Computed values

Y (0001)/LaOBr (001)
functional: r2SCAN+rVV10 with HSE06 band edges
n-type SBH: 0.76 eV